Sr2Bi2O2S3 (space group C2/m), La_Sr center | r2SCAN with HSE06 band edges | (+/-) thermodynamic transition level above the valence band edge 1.86 eV | (+/-) thermodynamic transition level below the conduction band edge 0.22 eV
Cs2LiAl3F12 (space group R-3m), V_Li center | r2SCAN with HSE06 band edges (remark: further charges may be stable) | acceptor ionization energy (0/-) 3.13 eV | (0/-) thermodynamic transition level below the conduction band edge 6.49 eV
NaErO2 (space group C2/c), Mg_Na center, site 4e at 0 0.82 0.25 | r2SCAN with HSE06 band edges (remark: further charges may be stable; 4f levels left out) | (+/0) thermodynamic transition level above the valence band edge 5.35 eV | donor ionization energy (+/0) 0.52 eV
HfS3 (space group Cmcm), As_S center, site 8g at 0.2 0.91 0.25 | DD-RSH-CAM | (3+/2+) thermodynamic transition level above the valence band edge 0.32 eV | (3+/2+) thermodynamic transition level below the conduction band edge 1.78 eV | (2+/+) thermodynamic transition level above the valence band edge 0.54 eV | (2+/+) thermodynamic transition level below the conduction band edge 1.56 eV | (+/0) thermodynamic transition level above the valence band edge 1.05 eV | donor ionization energy (+/0) 1.05 eV
MgCdSn2As4 (space group I-4), Li_Mg center | r2SCAN+rVV10 with HSE06 band edges | acceptor ionization energy (0/-) 0.02 eV | (0/-) thermodynamic transition level below the conduction band edge 0.82 eV
RbH2PO3 (space group P2_1/c), V_Rb center, site 4e at 0.4 0.24 0.49 | HSE06 (remark: further charges may be stable) | acceptor ionization energy (0/-) 1.13 eV | (0/-) thermodynamic transition level below the conduction band edge 6.97 eV
anti-CdCl2-type Cs2O (space group R-3m), Ca_Cs center | r2SCAN+rVV10 with HSE06 band edges | (+/0) thermodynamic transition level above the valence band edge 1.69 eV | donor ionization energy (+/0) 0.57 eV
Na2BeB2O5 (space group C2/c), V_Na center | r2SCAN with HSE06 band edges (remark: further charges may be stable) | acceptor ionization energy (0/-) 2.07 eV | (0/-) thermodynamic transition level below the conduction band edge 4.69 eV